DFT results

Q: What does PBEsol give for ZnBeSe2 [#115]?
A: The ⟨ε∞⟩ is 6.703, the zero-frequency electronic refractive index (directional average) is 2.589 and the birefringence Δn (ne − no) is 0.019.

Task: estimate the r2SCAN result for marcasite-type FeP2 [Pnnm].
Answer: G 170 GPa and elastic modulus (E) 392 GPa